Be4O3Se (P-43m) / PBEsol / unit-cell volume 73.14 Å³ / number of formula units Z 1